DFT results

formula, symmetry, case, method, remark, result
junction between Cd0.8125Hg0.1875Se and InSb0.25As0.75 grown on GaSb(110), -, -, HSE06+SOC, this method failed a lab check: barrier for electrons, CBM of InSb0.25As0.75 relative to Cd0.8125Hg0.1875Se -0.044 eV
MnZr2TiS6, R3, -, r2SCAN, -, electric field gradient (EFG) V_zz at manganese nuclei -0.36 ×10²¹ V/m²; Mn-site field-gradient asymmetry parameter 0.45; magnitude of the Mn quadrupole coupling constant 2.88 MHz; highest NQR transition frequency for Mn 0.834 MHz; electric field gradient (EFG) V_zz at titanium nuclei -3.83 ×10²¹ V/m²; Ti-site field-gradient asymmetry parameter 0.35
SrY2Mg, #99, -, r2SCAN, -, d ln μ/d ln V of the magnetic moment μ 0.45; inverse volume compressibility 28.9 GPa
Rb5Te2Br2, Cmce, -, r²SCAN+rVV10, -, ⟨V_Bader⟩(Rb) 30.3 Å3; ⟨V_Bader⟩(Te) 56.8 Å3; ⟨V_Bader⟩(Br) 50.1 Å3
TbMgNi, Cmcm, -, r2SCAN, -, (ρλ)_max (worst transport axis) 15.1 ×10⁻¹⁶ Ω m²
La4IrIn, #216, -, r2SCAN, -, volume per atom 30.7 Å3/atom
Li2YbTaF8, #82, -, r2SCAN, -, calculated E_gap with SO coupling 0.00 eV
Ta4Pt5Ge5, I-4, start: r²SCAN, G₀W₀@r²SCAN, -, lowest direct QP gap from one-shot GW starting from r2SCAN 1.73 eV; energy of the minimum direct gap above E_g in r²SCAN-based G₀W₀ 0.32 eV
wurtzite CdS, -, valence-band holes, PBEsol on HSE06 bands+SOC, -, a-axis conductivity mass at 300 K 1.2 m₀; conductivity effective mass along the c axis at 300 K 1.5 m₀
Ge, -, -, HSE06, -, calculated smallest direct gap 0.77 eV; calculated E_gap with SO coupling 0.68 eV
FeNi2Al3, #123, -, r2SCAN, -, colour parameter L* 77; CIELAB a* -4; CIE 1976 b* coordinate 13; C* 14
LaIBrF, #160, -, r²SCAN+rVV10, -, calculated VBM–CBM gap 3.28 eV
TiGaSi, #63, -, PBEsol, -, lowest ω_opt(Γ) (< 0 if imaginary) 108.7 cm^-1
Ba2Au3Ge, Pmm2, -, r2SCAN, -, orbital-resolved DOS at E_F for Ba 5d (eV⁻¹ per Ba atom) 0.42; orbital-resolved DOS at E_F for Au 5d (eV⁻¹ per Au atom) 0.073; orbital-resolved DOS at E_F for Ge 4s (eV⁻¹ per Ge atom) 0.046; orbital-resolved DOS at E_F for Ge 4p (eV⁻¹ per Ge atom) 1.07
ordered W0.5Mo0.5Cr, #123, -, r2SCAN, -, K_0 263 GPa
CaVZnF6, #149, +1.2% equibiaxial strain in (0001), HSE06, -, volume per atom 13.5 Å3/atom
Cu15In4CrS20, #82, -, r²SCAN+rVV10, -, E_f -0.46 eV atom⁻¹
Cs2PbCd2Se4, C2/m, -, r²SCAN+rVV10 shifted to the HSE06 gap, -, principal index of refraction at λ = 589 nm with vibration direction 7° from c 2.61; refractive index n for 589 nm light polarised nearly normal to the b–c plane 2.68; RI at 589 nm (along b) 2.70
3R-MoS2, #160, "hydrogen in an interstitial position (H_i), under the most favorable growth conditions for the defect", r²SCAN+rVV10 with HSE06 band edges, -, ΔH_f (E_F = E_VBM + E_g/2) 2.06 eV
CdZn3Se2Te2, #8, +3.6% biaxial (001) strain at constant perpendicular cell length, revPBE0, -, calculated VBM–CBM gap 1.95 eV
MgAs4, P41212, "Se on As's site, site 8b at 0.02 0.9 0.13", r²SCAN with HSE06 band edges, -, zero-phonon line (ZPL) for hole capture at q = 0 1.02 eV; E_rel (h⁺ capture at q = 0) 0.41 eV; mean phonon energy of the q → q + 1 hole-capture transition with q = 0 16 meV; lower-bound Huang-Rhys factor for capture of a hole by the defect with charge 0 24.7; classical activation energy for non-radiative capture of a hole by the defect with charge 0 0.23 eV; emission maximum assuming radiative hole capture by a center of charge 0 0.61 eV
Ti4InGeC2, #187, -, r2SCAN, -, lattice parameter along the a axis 3.110 Å; c lattice constant 13.52 Å; density ρ 5.908 g cm⁻³; mean nearest-neighbor separation 2.308 Å; shortest nearest-neighbor distance 2.110 Å
Ni2TiSn, Cmcm, -, r2SCAN, -, D(E_F) with spin-orbit interaction 0.52 per eV per atom
pilsenite (Bi4Te3), R-3m, -, r²SCAN+D4, -, E_f -0.20 eV atom⁻¹
c-Zr3N4, -, aluminum dopant on a zirconium site (Al_Zr), HSE06, -, (1+/1−) thermodynamic transition level above the valence band edge 0.27 eV; (1+/1−) thermodynamic transition level below the conduction band edge 1.30 eV
Cu(NH3)2CO3, P21/c, -, r²SCAN+rVV10, -, elastic stiffness constant C44 17.3 GPa; elastic stiffness constant C55 16.4 GPa; elastic stiffness constant C66 16.6 GPa; elastic stiffness constant C15 -6.8 GPa; elastic stiffness constant C25 -5.9 GPa; elastic stiffness constant C35 -1.8 GPa
FeSbSe, P21/c, -, r²SCAN+SOC, "The undoped crystal's own electrons and holes change the coefficient by 10 μV/K or more up to 10¹⁹ per cm³ at 600 K and up to 10²⁰ at 900 K, and the second set's often at heavier doping and lower temperature too. Those values, of which some even have their sign reversed, hang on the gap, and on giving electrons and holes the same relaxation time. r2SCAN usually makes a gap too narrow", intrinsic carrier conc. (T = 600 K) 1.2e+18 per cm³; intrinsic carrier conc. (T = 900 K) 2.3e+19 per cm³
Sr5Bi2Te2S6, #164, -, r²SCAN+rVV10, -, average partial charge on strontium by Bader partitioning 1.52 e; average partial charge on bismuth by Bader partitioning 0.96 e; average partial charge on tellurium by Bader partitioning -0.46 e; average partial charge on sulfur by Bader partitioning -1.44 e
ordered Hf0.75Zr0.25S2, #166, "zirconium-on-hafnium antisite (Zr_Hf), under the most favorable growth conditions for the defect", r²SCAN+rVV10 with HSE06 band edges, -, ΔH_f (E_F = E_VBM + E_g/2) 0.04 eV
glassy Ge32Te18Se12S38 (at.%), -, -, r²SCAN+rVV10, a learned potential made the glass, density ρ 3.73 g cm⁻³
Mn4Se3S2, #12, -, r2SCAN, -, orbital-resolved DOS at E_F for Mn 3d (eV⁻¹ per Mn atom) 0.24; orbital-resolved DOS at E_F for Se 4p (eV⁻¹ per Se atom) 0.40; orbital-resolved DOS at E_F for S 3p (eV⁻¹ per S atom) 0.28
Y7Ni3, #186, -, r2SCAN, -, orbital-resolved DOS at E_F for Y 4d (eV⁻¹ per Y atom) 1.26; orbital-resolved DOS at E_F for Ni 3d (eV⁻¹ per Ni atom) 0.41